MACE-MPA-0 (machine-learned potential) predicts that Li₂MnF₆ (lithium manganese fluoride) (P4₂/mnm) has a unit cell volume (18 atoms) of 196.9 Å³.

PBEsol predicts that the Fe-Pd-Al compound FePd₃Al₄ (P4/mmm) has a volume of the unit cell (Z = 1) of 107.0 Å³.

MACE-MPA-0+D3(BJ) (machine-learned potential) predicts that MgSiSb₂O₈ (Amm2) has a unit-cell volume of 300.3 Å³ and a number of atoms in the cell of 24.

HSE06 predicts that Pt₃SnSb₂ (platinum tin antimonide) (Cmcm) has a unit cell volume of 489.1 Å³, a number of formula units Z of 4 and a volume per atom of 20.38 Å³.

vdW-DF-cx gives Ag₂Tl₂GeTe₄ (P2/c) a volume of the unit cell of 530.5 Å³, a number of atoms in the cell of 18 and a volume per atom of 29.47 Å³.

r2SCAN+rVV10 gives LaHgI₅ (lanthanum mercury iodide) (Pm) a unit cell volume (14 atoms) of 610.8 Å³.

r2SCAN predicts that KSiBH₆ (R3m) has a unit cell volume (hexagonal axes, 27 atoms) of 347.5 Å³.

r2SCAN+U predicts that TlCuO (Cmcm) has a volume of the unit cell (12 atoms) of 228.2 Å³.

PBEsol gives anatase-type ZrO₂ a unit cell volume of 170.3 Å³ and a number of atoms in the cell of 12.

r2SCAN gives CsNaTe (cesium sodium telluride) (P-6m2) a unit cell volume (3 atoms) of 130.0 Å³.

r2SCAN gives the Ca-Hf-Pt-Sn compound CaHfPt₂Sn (I-4m2) a cell volume V of 219.1 Å³, a number of formula units Z of 2 and a volume per atom of 21.91 Å³.

MACE-MPA-0 (machine-learned potential) gives the Ti-Rh-Co-Al compound TiRhCoAl (P4mm) a cell volume V (Z = 1) of 53.52 Å³.

r2SCAN+rVV10 gives CrPSe2S2 (C2/m) a unit-cell volume (24 atoms) of 525.1 Å³.

PET-OMat-S (machine-learned potential) predicts that pyrite-type PtSb₂ has a cell volume of 280.8 Å³ and a number of atoms in the cell of 12.

HSE06+D3 predicts that Ga₃SmK₃B₁₂S₁₂I (P6₃22) has a unit cell volume of 1282 Å³, a number of atoms in the cell of 64 and a volume per atom of 20.03 Å³.

PET-OMat-S+D3(BJ) (machine-learned potential) predicts that SiSTe (P21/c) has a unit-cell volume of 336.4 Å³ and a number of atoms in the cell of 12.

PET-OMat-S (machine-learned potential) gives PtS (platinum sulfide) (P4₂/m) a unit cell volume (Z = 8) of 280.2 Å³ and a volume per atom of 17.52 Å³.

PBEsol predicts that ZrMnGe (zirconium manganese germanide) (I4/mmm) has a volume of the conventional unit cell of 190.7 Å³ and a number of atoms in the cell of 12.

PBEsol gives orthorhombic Bi₂Se₃ (Pnma) a volume of the unit cell (Z = 4) of 548.9 Å³.

r2SCAN predicts that Mn₃TeS₂ (Cmcm) has a volume of the conventional unit cell of 470.2 Å³ and a number of formula units Z of 4.

r2SCAN predicts that VTi₅CN₅ (P3m1) has a unit cell volume of 113.2 Å³, a number of formula units Z of 1 and a volume per atom of 9.437 Å³.

HSE06 gives antiperovskite SnSr₃O (Pm-3m) a cell volume V (5 atoms) of 136.3 Å³.

LC-ωPBE gives Ga₂MnS₂Se₂ (P1) a unit cell volume (7 atoms) of 161.3 Å³.

BEEF-vdW predicts that AgNaIn₂Te₄ (silver sodium indium telluride) (Amm2) has a unit cell volume (16 atoms) of 607.6 Å³.